Calculated properties

Ni2AgAl5 (Imm2) was studied in LDA, where its theoretical band gap equals 0.00 eV.